* amorphous Si47Te27Se26: r²SCAN+rVV10 (remark: a learned potential made the glass; this method failed its lab check; its conductivities tend to be low) kAF (T = 100 K) 0.127 W m-1 K-1, kAF (T = 150 K) 0.140 W m-1 K-1, kAF (T = 200 K) 0.148 W m-1 K-1, kAF (T = 250 K) 0.152 W m-1 K-1, kAF (T = 400 K) 0.158 W m-1 K-1, kAF (T = 500 K) 0.159 W m-1 K-1
* CsHTe (P21/m): LDA hole effective mass (harmonic mean over directions) 0.733 m_e
* iron titanium sulfide FeTi3S6 (R-3): r²SCAN resistivity–mean free path product along the worst axis 76.8 ×10⁻¹⁶ Ω m², degree of spin polarization of the current -20 %
* Cl6INb3Se (P3m1): HSE06 calculated direct gap Eg^dir 1.63 eV, calculated band gap including spin-orbit coupling 1.63 eV, calculated smallest same-k valence-to-conduction gap with SOC 1.63 eV
* amorphous 71TiO2-29Bi2O3 (mol%): r²SCAN+rVV10 (remark: a learned potential made the glass; this method failed its lab check; its conductivities tend to be low) thermal conductivity at 300 K from Allen-Feldman theory 0.747 W m-1 K-1, coefficient of thermal diffusivity at 300 K 0.320 mm²/s
* silver hexathiohypodiphosphate (Imm2), with the lattice vectors of Ag2AsS3: HSEsol (remark: doubtful: it relaxed to a cell whose proportions differ from the given one's by over 8%) N(E) within ~0.2 eV of EF 0.077 states/eV per atom
* amorphous Ge8Se65Te27: r²SCAN+rVV10 (remark: a learned potential made the glass; this method failed its lab check; its conductivities tend to be low) thermal conductivity at 300 K from Allen-Feldman theory 0.130 W m-1 K-1, coefficient of thermal diffusivity at 300 K 0.105 mm²/s
* calcium copper scandium sulfide CaCuScS3 (P21/m): r²SCAN elastic modulus c46 2.8 GPa
* C18H28CoF6O6 (P-1): r²SCAN+rVV10 ΔHf -0.55 eV atom⁻¹
* xenotime-type dysprosium orthoarsenate, electron carriers: r²SCAN with spin–orbit coupling (PF/τ)_max (300 K) 2.8 ×10¹⁰ W/(m K² s), (PF/τ)_max (600 K) 7.6 ×10¹⁰ W/(m K² s), (PF/τ)_max (900 K) 14 ×10¹⁰ W/(m K² s)
* amorphous Co73Y18B9: r²SCAN (remark: a learned potential made the glass) volumetric mass density 7.274 g cm⁻³, E_form 0.005 eV atom⁻¹
* EuHgSnS4 (Ama2): r²SCAN+rVV10 principal EFG component Vzz at the Eu site -6.57 ×10²¹ V/m², electric field gradient asymmetry η at the europium nucleus 0.41, absolute value of eQV_zz/h at the europium nucleus 143 MHz, highest Eu NQR frequency 41.8 MHz, principal EFG component Vzz at the Sn site -9.45 ×10²¹ V/m², electric field gradient asymmetry η at the tin nucleus 0.63